Within PBEsol+DMFT, Fe4ZnGa (C2/m) is found to have a largest lasting moment of a d shell in the paramagnet of 1.890 μB and a largest instantaneous moment of a d shell of 2.369 μB. Within PBEsol+DMFT, a neutral Br antisite on the Te site (Br(Te)) in orthorhombic CoTeBr (No. 59) (24-atom cell) is found to have a largest lasting moment of a d shell in the paramagnet of 0.540 μB and a largest instantaneous moment of a d shell of 1.462 μB. Within PBEsol+DMFT, tetragonal AlCuCo2 (No. 123) is found to have a largest lasting moment of a d shell in the paramagnet of 0.405 μB, a largest instantaneous moment of a d shell of 1.417 μB and a mass enhancement of the quasiparticles of 1.715. VFe8 (I4/mmm) (-0.75% biaxial strain in the (001) plane) was studied in PBEsol+DMFT, where its largest lasting moment of a d shell in the paramagnet equals 1.622 μB and its largest instantaneous moment of a d shell equals 2.261 μB. Within PBEsol+DMFT, FeCo2PdN (P4/mmm) is found to have a largest lasting moment of a d shell in the paramagnet of 2.517 μB and a largest instantaneous moment of a d shell of 2.761 μB. Within PBEsol+DMFT, a (001) film of Hf2CoNi6 (about 12 Å thick (on the ordered crystal's own axes), with Pt for the outermost Ni) is found to have a largest lasting moment of a d shell in the paramagnet of 0.541 μB, a largest instantaneous moment of a d shell of 1.492 μB and a mass enhancement of the quasiparticles of 1.558. monoclinic Ni2Cu4SiGeO10 (No. 8) (+2.25% uniaxial strain along [001], other dimensions held) was studied in PBEsol+DMFT, where its largest lasting moment of a d shell in the paramagnet equals 1.888 μB and its largest instantaneous moment of a d shell equals 1.918 μB. Within PBEsol+DMFT, tetragonal Ga2ZnCoSr (No. 123) is found to have a largest lasting moment of a d shell in the paramagnet of 0.178 μB, a largest instantaneous moment of a d shell of 1.348 μB and a mass enhancement of the quasiparticles of 1.170.